monoclinic C$_{13}$H$_{19}$NO$_4$S in P2$_1$, monoclinic | HSE06 | theoretical least direct gap: 4.87 eV | theoretical band gap with spin-orbit coupling: 4.87 eV